Calculated properties

Within HSE, trigonal NaFe(SeO3)2 (P-3m1, no. 164) is found to have a strongest IR peak position in HSE06 of 708 cm⁻¹, an IR intensity of the strongest mode (HSE06) of 3777 km/mol per formula unit, a ΣI_IR/V (all modes, HSE06) of 43.97 km/mol per Å³, a HSE06-calculated ratio of the strongest infrared line's strength to the summed strength of all lines of 54 % and a highest zone-centre vibrational wavenumber from HSE06, excluding the LO shift of 856 cm⁻¹.